According to r²SCAN, Cu2Ge3O8 in No. 12 has a Ge–O nearest-neighbor distance of 1.83 angstrom and a Cu–O nearest-neighbor distance of 1.99 angstrom.
According to rev-vdW-DF2, a 2D sheet of TaWReS6 has a calculated largest gap near EF of 1.213 eV and a calculated gap between the highest occupied and lowest unoccupied levels of 1.213 eV.
At the BEEF-vdW level, the (110) surface of Mg4ZnIn5 in P4/mmm (4.5 Å film) (remark: doubtful: it includes the strain energy of another functional's geometry) shows a surface energy per unit area of 0.56 J m⁻².
At the r²SCAN+rVV10 level, Ca3PbBr6Cl2 in No. 12 shows a number of electrons in occupied 6s states per Pb atom of 2.0, a normalized first moment of the occupied Pb 6s projected density of states about the VBM of -6.24 eV, a number of electrons in occupied 6p states per Pb atom of 1.4, a number of electrons in occupied 4p states per Br atom of 5.6, a normalized first moment of the occupied Br 4p projected density of states about the VBM of -1.71 eV and a number of electrons in occupied 3p states per Cl atom of 5.8.